{"formula": "P63/mmc LiO(10-12) on R3m RbIO3(11-20)", "xc": "r²SCAN+rVV10", "interfacial work of separation [J/m²]": 0.835, "smallest cross-interface atomic separation [Å]": 1.93, "interface dipole [eV]": 1.17}